DFT results

r2SCAN gives tetragonal ordered Ba₀.₅Sr₀.₅MgF₄ in I4̄, tetragonal (at T = 300 K) a κ_L,a of 1.5 W/mK, a κ_L along b of 1.5 W/mK and a c-axis lattice thermal conductivity of 1.3 W/mK. MACE-MPA-0 (machine-learned potential) gives monoclinic O₆SrV₂ in C2/m, monoclinic (remark: without LO-TO splitting) a maximum zone-center phonon frequency (no LO-TO splitting) of 972 cm-1. r2SCAN predicts that tetragonal Au₂BiY₅ in I4/mcm, tetragonal has a ΔE_f of -0.81 eV per atom. r2SCAN with spin–orbit coupling gives positive charge carriers (holes) in tetragonal Cl₂Zn in I4̄2d, tetragonal a Seebeck coefficient at 300 K and a carrier concentration of 1e+18 cm⁻³ of 661 uV/K, a Seebeck coefficient at 300 K and a carrier concentration of 1e+19 cm⁻³ of 464 uV/K, a Seebeck coefficient at 300 K and a carrier concentration of 1e+20 cm⁻³ of 275 uV/K and a Seebeck coefficient at 300 K and a carrier concentration of 1e+21 cm⁻³ of 124 uV/K. r2SCAN predicts that LaIrPtGe2 in P4/nmm has a reflectance at 450 nm of 46 %, a reflectance at 550 nm of 46 %, a reflectance at 633 nm of 47 % and a reflectance at 650 nm of 49 %. r2SCAN+rVV10 gives TiO₂-HfO₂-Nb₂O₅-SiO₂ glass (15 mol% HfO₂, 9.6 mol% SiO₂ and 7 mol% Nb₂O₅, balance TiO₂) (remark: a learned potential made the glass) a κ_min (Cahill-Pohl, 300 K) of 1.1 W/mK, a high-temperature k_min from the Cahill model of 1.3 W/mK, a longitudinal speed of sound of 5.97 km/s and a transverse sound velocity of 3.13 km/s. r2SCAN+U gives rhombohedral B₃CrO₉Sr₃ in R3̄, rhombohedral a CBM effective mass of 7.50 mₑ. HSE06 with spin–orbit coupling predicts that positive charge carriers (holes) in tetragonal Nb₉O₂₅P in I4̄, tetragonal has a max. power factor/τ (T = 300 K) of 5.4 ×10¹⁰ W/(m K² s), a max. power factor/τ (T = 600 K) of 8.4 ×10¹⁰ W/(m K² s) and a max. power factor/τ (T = 900 K) of 11 ×10¹⁰ W/(m K² s).